{"formula": "WTa2Pt", "sg": "P4/mmm", "xc": "GGA-PBEsol", "volume of the conventional unit cell (4 atoms) [Å³]": 65.73}
{"formula": "InGa2AlAs4", "sg": "C2/m", "xc": "GGA-PBEsol", "volume of the conventional unit cell [Å³]": 315.0, "number of atoms in the cell": 16, "volume per atom [Å³]": 19.69}
{"formula": "Zr2GePTe2", "sg": "P-4m2", "xc": "rev-vdW-DF2", "remark": "doubtful: two programs disagree under rev-vdW-DF2", "volume of the conventional unit cell [Å³]": 137.0, "number of atoms in the cell": 6, "volume per atom [Å³]": 22.83}
{"formula": "half-Heusler DyPtBi", "xc": "GGA-PBE", "volume of the conventional unit cell [Å³]": 311.5, "number of formula units Z": 4, "volume per atom [Å³]": 25.96}
{"formula": "BaZnO2", "sg": "P3121", "xc": "SevenNet-0 (machine-learned potential)", "volume of the conventional unit cell [Å³]": 210.9, "number of formula units Z": 3}
{"formula": "Pb2LuTaO6", "sg": "R3", "xc": "HSE06", "volume of the conventional unit cell (hexagonal axes, Z = 3) [Å³]": 434.1}
{"formula": "Ir2InGa", "sg": "P4/mmm", "xc": "mBEEF", "volume of the conventional unit cell [Å³]": 59.63, "number of formula units Z": 1}
{"formula": "Nb2Ta4Mo3", "sg": "P-3m1", "xc": "PET-OMAD-S (machine-learned potential)", "volume of the conventional unit cell (Z = 1) [Å³]": 150.4}
{"formula": "Sr2Ag2Au4Al", "sg": "I4/mmm", "xc": "r²SCAN", "volume of the conventional unit cell (18 atoms) [Å³]": 403.4}
{"formula": "HfScNbB6", "sg": "P-6m2", "xc": "HSE06", "volume of the conventional unit cell (9 atoms) [Å³]": 85.48}
{"formula": "CsPbBr3", "sg": "P4/mbm", "xc": "HSE06", "volume of the conventional unit cell (Z = 2) [Å³]": 412.9, "volume per atom [Å³]": 41.29}
{"formula": "CsRbBr2", "sg": "R-3m", "xc": "GGA-PBEsol", "volume of the conventional unit cell (hexagonal axes, 12 atoms) [Å³]": 518.7, "volume per atom [Å³]": 43.22}
{"formula": "CoCuPt", "sg": "P63/mmc", "xc": "GGA-PBEsol", "volume of the conventional unit cell (6 atoms) [Å³]": 76.45, "volume per atom [Å³]": 12.74}
{"formula": "Ag4AuZn2", "sg": "Pbam", "xc": "r²SCAN", "volume of the conventional unit cell (Z = 2) [Å³]": 236.2, "volume per atom [Å³]": 16.87}
{"formula": "SnS2", "sg": "Fd-3m", "xc": "GGA-PBEsol", "volume of the conventional unit cell [Å³]": 1110, "number of formula units Z": 16, "volume per atom [Å³]": 23.12}
{"formula": "HgBeSe2", "sg": "I-42d", "xc": "r2SCAN+rVV10", "volume of the conventional unit cell [Å³]": 352.6, "number of formula units Z": 4, "volume per atom [Å³]": 22.04}